Calculated properties

## indium(III) telluride in Imm2, orthorhombic
r²SCAN results
calculated band-gap energy: 0.56 eV
lab value: In2Te3 (high-temperature, sphalerite, F-43m): band gap = 1.04 eV (298 K)

## intermetallic Zr2Sn, (100)-oriented slab, about 8 Å thick
SCAN+rVV10 results
work function: 3.89 eV

## calcium orthovanadate in C2/m, monoclinic
r²SCAN results
V 3d orbital occupancy per atom: 3.0
occupied V 3d band center relative to the valence band maximum: -2.96 eV
O 2p orbital occupancy per atom: 5.0
occupied O 2p band center relative to the valence band maximum: -1.86 eV

## NiAs-type chromium monotelluride(0001) surface, outermost layer a half-occupied layer of Te, subsurface Cr
r²SCAN results
local moment on the chromium atoms nearest the surface: 3.75 Bohr magnetons

## potassium dichromate in C2/c, monoclinic
r²SCAN results
dimensionless Fröhlich coupling strength for electrons: 13.7
average LO phonon energy: 31 meV

## barium calcium antimonide Ba2CaSb2 in P-3m1, trigonal
vdW-DF-cx results
lowest zone-center optical phonon frequency (negative if imaginary): 57.54 1/cm

## manganese scandium thorium oxide MnScThO5 in I4mm, tetragonal
r²SCAN+U results
atomic volume: 12.2 Å^3/atom

## Rb2NpBr4F2 in C2/m, monoclinic
r²SCAN+U results
Np local moment: 2.53 Bohr magnetons

## intermetallic Ni2PtAl3 in P4/mmm, tetragonal
r²SCAN results
wavelength of the reflectance dip: 610 nm
reflectance at the dip: 36 %

## vertical MgAl2S4/SnSe2 heterostructure of monolayers
r²SCAN+rVV10 results
E_bind: 12.2 meV/Å²
interlayer distance: 3.57 angstrom
interface dipole Δ: -0.0596 eV

## intermetallic Au5Zn2Ga2 in C2/m, monoclinic
r²SCAN results
ΔHf: -0.18 eV atom⁻¹

## yttrium aluminum silicide Y2AlSi2 in Immm, orthorhombic, -1% biaxial strain in the (001) plane
SCAN+rVV10 results
calculated band-gap energy: 0.00 eV